SrMg2Bi2 (space group #164) was studied in GW (G₀W₀@LDA), where its computed E_g^dir equals 1.075 eV.